At the r2SCAN level, NbSrLi₂F₈ (No. 82) shows a closest Li–F contact distance of 1.90 Å, a closest Nb–F contact distance of 2.09 Å and a closest Sr–F contact distance of 2.43 Å.
According to r2SCAN+rVV10, MnMg₄Se₅ (No. 82) has a closest Mn–Se contact distance of 2.54 Å and a closest Mg–Se contact distance of 2.56 Å.
According to r2SCAN+rVV10, Hf₂Cs₃P₅S₁₈ (No. 9) has a closest P–S contact distance of 1.96 Å, a closest Hf–S contact distance of 2.55 Å and a closest Cs–S contact distance of 3.50 Å.
At the r2SCAN+rVV10 level, AuGdBaSe₃ (No. 63) shows a closest Au–Se contact distance of 2.59 Å, a closest Gd–Se contact distance of 2.90 Å and a closest Ba–Se contact distance of 3.23 Å.
According to r2SCAN, T′-Sm2CuO4 (I4/mmm) has a closest Cu–O contact distance of 1.95 Å and a closest Sm–O contact distance of 2.29 Å.
At the r2SCAN level, Zr7Rh3 (P63mc) shows a closest Zr–Rh contact distance of 2.63 Å.
According to r2SCAN+rVV10, Bi₆AuPt (No. 148) has a closest Pt–Bi contact distance of 2.77 Å and a closest Au–Bi contact distance of 2.89 Å.
At the r2SCAN level, In₄PtNiSr₂ (No. 38) shows a closest Ni–In contact distance of 2.67 Å, a closest Pt–In contact distance of 2.79 Å, a closest Sr–Ni contact distance of 3.05 Å and a closest Sr–Pt contact distance of 3.09 Å.
At the r2SCAN+U+rVV10 level, MoTl₂SCl₅ (No. 107) shows a closest Mo–S contact distance of 2.15 Å, a closest Mo–Cl contact distance of 2.42 Å and a closest Tl–Cl contact distance of 3.40 Å.
According to r2SCAN, Ir₅Ni₃Fe₂ (No. 12) has a closest Fe–Ir contact distance of 2.58 Å, a closest Ir–Ir contact distance of 2.58 Å, a closest Fe–Ni contact distance of 2.59 Å and a closest Ni–Ir contact distance of 2.60 Å.
According to r2SCAN, Mo₂WV₂ (No. 12) has a closest V–Mo contact distance of 2.64 Å and a closest W–Mo contact distance of 2.66 Å.
At the r2SCAN+rVV10 level, Y8SiTe4S3 (R-3m) shows a closest Y–S contact distance of 2.77 Å, a closest Y–Si contact distance of 2.78 Å and a closest Y–Te contact distance of 3.11 Å.
At the r2SCAN level, ScFeGa5 (P4/mmm) shows a closest Fe–Ga contact distance of 2.45 Å, a closest Ga–Ga contact distance of 2.63 Å and a closest Sc–Ga contact distance of 2.88 Å.
According to r2SCAN+U, UTl₂I₄Br₂ (No. 12) has a closest U–Br contact distance of 2.74 Å, a closest U–I contact distance of 3.04 Å and a closest Tl–Br contact distance of 3.50 Å.
At the r2SCAN+rVV10 level, C24H40N2O12 (P-1) shows a closest H–O contact distance of 0.97 Å, a closest H–N contact distance of 1.04 Å, a closest C–H contact distance of 1.08 Å, a closest C–O contact distance of 1.26 Å and a closest C–C contact distance of 1.33 Å.
At the r2SCAN level, InRh₂Te (No. 14) shows a closest Rh–Te contact distance of 2.58 Å and a closest Rh–In contact distance of 2.67 Å.